* amorphous B68H27N5 at 1.439 g/cm³: r²SCAN+rVV10 (remark: a learned potential made the glass) vibrational contribution to the entropy at 300 K 0.797 k_B per atom, zero-point energy (ZPE) 162 meV per atom
* a-In0.5Si0.3W0.2O1.95: r²SCAN+rVV10 (remark: a learned potential made the glass) vibrational contribution to the entropy at 300 K 2.38 k_B per atom, zero-point energy (ZPE) 77.7 meV per atom
* a-HfScAlOxNy (Hf:Sc:Al = 70:18:12, O:N = 50:50): r²SCAN+rVV10 (remark: a learned potential made the glass) vibrational contribution to the entropy at 300 K 2.36 k_B per atom, zero-point energy (ZPE) 70.2 meV per atom
* amorphous Fe67Hf13B10Co10: DFT-r2SCAN (remark: a learned potential made the glass) vibrational contribution to the entropy at 300 K 3.49 k_B per atom, zero-point energy (ZPE) 40.6 meV per atom